Computed values

compound	space group	functional	result
TaNb2AsO10	Pm, no. 6	PBE	unit cell volume 229.7 Å³; number of atoms in the cell 14
La4In5Se13 (lanthanum indium selenide)	Pbam, no. 55	r2SCAN	unit cell volume (Z = 2) 1196 Å³
SrGe2P2	P4_2mc, no. 105	r2SCAN	unit cell volume (Z = 4) 472.0 Å³
hcp zirconium	-	r2SCAN+D3	unit cell volume (2 atoms) 46.16 Å³